Simulation summary

## Heusler MnFe<sub>2</sub>Si, Zn<sub>Mn</sub>, Zn doping level: 25%
DFT-HSE06 results
density of electronic states g(E) within roughly 0.4 eV on either side of the Fermi level: 0.492 states/eV per atom
spin polarisation in the vicinity of the Fermi level: -40.13 %
total spin magnetic moment of the cell: 30.17 μ_B
largest local magnetic moment (spin contribution): 3.565 μ_B

## Cu<sub>3</sub>Ni<sub>2</sub>RhO<sub>6</sub> in C2/m
r2SCAN+U results
elastic shear modulus: 46.2 GPa
tensile modulus: 126 GPa
Poisson's ratio ν: 0.36
crystal density: 6.33 g cm⁻³
incompressibility K: 137 GPa
universal anisotropy: 2.5

## Ti<sub>3</sub>Mn<sub>2</sub>Ru in P4/mmm
DFT-r2SCAN results
total magnetic moment per atom: 0.28 Bohr magnetons per atom

## La<sub>3</sub>Mg<sub>2</sub>N<sub>4</sub> in R-3m
r2SCAN+rVV10, from the optical spectrum results
plasma frequency of the Drude term: 3.09 eV

## Ag<sub>2</sub>InAlTe<sub>4</sub> in I-4, hole carriers
r2SCAN+SOC results
remark: The undoped crystal's own electrons and holes change the coefficient by 10 μV/K or more up to 10¹⁸ per cm³ at 900 K, and the second set's often at heavier doping and lower temperature too. Those values hang on the gap, and on giving electrons and holes the same relaxation time. r2SCAN usually makes a gap too narrow. HSE06 gives these bands a gap of 1.32 eV
thermopower at room temperature for a doping level of 1e+18 cm⁻³: 450 μV K⁻¹
thermopower at room temperature for a doping level of 1e+19 cm⁻³: 265 μV K⁻¹
thermopower at room temperature for a doping level of 1e+20 cm⁻³: 119 μV K⁻¹
thermopower at room temperature for a doping level of 1e+21 cm⁻³: 37 μV K⁻¹

## Cs2KVI6 in C2/m
r2SCAN+U+rVV10 results
effective density of states for holes at room temperature: 1.7e+20 cm^-3
spacing between the uppermost valence band and the next one of like spin: 0.04 eV
separation of the valence-band edges of the two spin channels: 0.00 eV

## cubic K<sub>2</sub>Sn<sub>2</sub>O<sub>3</sub>, (211) facet, top layer O (out of KSnO), then Sn, from the bulk band edges
DFT-r2SCAN results
CBM depth below vacuum: 1.74 eV

## Ni(111)/LaAlO<sub>3</sub>(11−20) (rhombohedral perovskite type)
r2SCAN+rVV10 results
remark: this method failed a lab check: a work of adhesion's change between two substrates
separation work: 1.46 J m-2
W<sub>ad</sub> (capped at 2γ_metal): 1.46 J m-2
Young–Dupré contact angle: 114 degrees

## Y<sub>2</sub>MgSe<sub>4</sub> spinel
DFT-HSE06 results
theoretical energy gap: 2.19 eV

## a-Si<sub>0.61</sub>La<sub>0.39</sub>O<sub>x</sub>N<sub>y</sub> (N/(N+O) = 0.2)
r2SCAN+rVV10 results
remark: a learned potential made the glass; this method failed its lab check; its conductivities tend to be low
Allen-Feldman thermal conductivity at room temperature: 0.657 W/(m·K)
α(300 K): 0.331 mm²/s

## cubic Cr<sub>3</sub>B<sub>7</sub>O<sub>13</sub>Br boracite, temp. 300 K
r2SCAN+U results
median MFP of heat-carrying phonons: 54 nm
κ-weighted median phonon speed: 4.4 km s⁻¹
τ<sub>median</sub> of heat-conducting phonons: 15 ps

## KLiPdF<sub>6</sub> in P312
r2SCAN shifted to the HSE06 gap results
static refractive index n(0): 1.57
high-frequency dielectric constant: 2.45
refractive index at a wavelength of 589 nm: 1.59
birefringence in the long-wavelength limit: 0.027
589 nm birefringence: 0.031
Abbe's number: 31

## SrTeO4 in Pbcn, electrons
HSE06+SOC results
thermopower at room temperature for a doping level of 1e+18 cm⁻³: -415 μV K⁻¹
thermopower at room temperature for a doping level of 1e+19 cm⁻³: -223 μV K⁻¹
thermopower at room temperature for a doping level of 1e+20 cm⁻³: -76 μV K⁻¹

## SrAg<sub>2</sub>Sb<sub>2</sub> in P4/nmm
r2SCAN+rVV10 results
imaginary part of the dielectric constant due to interband transitions at 0.5 eV: 29
imaginary part of the dielectric constant due to interband transitions at 0.75 eV: 17
imaginary part of the dielectric constant due to interband transitions at 1 eV: 7.4
imaginary part of the dielectric constant due to interband transitions at 1.25 eV: 4.9
imaginary part of the dielectric constant due to interband transitions at 1.5 eV: 3.8
imaginary part of the dielectric constant due to interband transitions at 2 eV: 9.0

## Mo<sub>2</sub>GaB in P6<sub>3</sub>/mmc
DFT-r2SCAN results
lattice parameter along the a axis: 3.141 Å
length of lattice vector c: 12.70 Å
crystal density: 8.340 g cm⁻³
average nearest-neighbor distance: 2.298 Å
min. internuclear distance: 2.167 Å

## Ba2Ga2O5 in Pbca
Boltzmann equation in r2SCAN results
r2SCAN BTE coherent share of κ<sub>lat</sub> at room temperature: 26.45 %
κ<sub>L</sub> anisotropy (max/min) at room temperature from the r²SCAN phonon BTE: 1.61
lattice thermal conductivity along the least conductive direction at room temperature (r2SCAN): 1.27 W/(m·K)
average phonon broadening relative to mode frequency at room temperature from the BTE with the r2SCAN functional: 2.69 %
lattice thermal conductivity (κ<sub>xx</sub> + κ<sub>yy</sub> + κ<sub>zz</sub>)/3 at room temperature (r2SCAN, BTE): 1.67 W/(m·K)